Computed values

| Crystal | Space group | Method | Unit cell volume (10 atoms) [Å³] |
|---|---|---|---|
| ordered LaNi2Ga0.5Al1.5 | P-4m2, #115 | r2SCAN | 175.4 |